First-principles data

orthorhombic LaGeSb (space group #63)
functional: r2SCAN+rVV10
energy above the convex hull: 66 meV per atom
atomization energy per atom: 4.64 eV per atom
total DOS at the Fermi energy: 0.29 per eV per atom
γ_bare: 2.07 mJ/(mol K²)
crystallographic density D_x: 6.83 g/cm3
formation energy with SOC: -0.949 eV per atom